First-principles data

1. Bi4S2TeSeCl4 (Cm): r2SCAN+D3(BJ) hole effective mass (harmonic mean over directions) 1.284 mₑ
2. La$_2$Pt$_3$Sn (P6$_3$/mmc, No. 194): r²SCAN La 5d contribution to N(E$_F$) in states per eV per La atom 0.44, La 4f contribution to N(E$_F$) in states per eV per La atom 0.084, Pt 5d contribution to N(E$_F$) in states per eV per Pt atom 0.83, Sn 5s contribution to N(E$_F$) in states per eV per Sn atom 0.019, Sn 5p contribution to N(E$_F$) in states per eV per Sn atom 0.76
3. TaCu$_2$Zn (P4mm, No. 99): r²SCAN Bader volume averaged over Ta sites 15.8 Å3, Bader volume averaged over Cu sites 12.6 Å3, Bader volume averaged over Zn sites 13.4 Å3
4. PuOsB$_2$ (Pnma, No. 62): r²SCAN (remark: metallic, and in good metals electrons carry most of the heat) K/μ 1.62, longitudinal speed of sound 5.14 km s⁻¹, transverse wave speed c$_T$ 2.99 km s⁻¹, average sound velocity 3.32 km s⁻¹, θ$_D$ 425 K, minimum lattice thermal conductivity κ$_{min}$ 1.1 W/m-K
5. Zr$_6$PtO (P-1, No. 2): r²SCAN real part of the dielectric function at 633 nm -0.09, imaginary part of the relative permittivity at 633 nm 24
6. B4PAsSb2 (Amm2): PET-MAD-S 1.6+D3(BJ) (machine-learned potential) lowest Γ-point phonon frequency excluding acoustic modes (imaginary reported as negative) 97.68 cm^-1, mean κ$_{lat}$ (T = 300 K) 154.0 W/m-K, average lattice thermal conductivity of the isotopically pure crystal at 300 K 182.1 W/m-K
7. Ag2CuFeF7 (C2/c): r2SCAN+U modulus of rigidity (G) 22.5 GPa, elastic modulus (E) 61.1 GPa, lateral contraction ratio ν 0.36, ρ 5.29 g cm⁻³, bulk modulus B 68.6 GPa, universal anisotropy factor A$_U$ 0.57
8. Y$_4$GeO$_8$ (Pnma, No. 62), interstitial germanium: r2SCAN with HSE06 band edges (remark: further charges may be stable) (+4/+2) CTL above the VBM 2.31 eV, (+4/+2) CTL below the CBM 2.69 eV, (+2/0) CTL above the VBM 2.82 eV, (+2/0) CTL below the CBM 2.18 eV